| formula | functional | conventional cell volume [Å³] | number of atoms in the cell |
|---|---|---|---|
| fcc aluminum | DFT-PBE | 65.90 | 4 |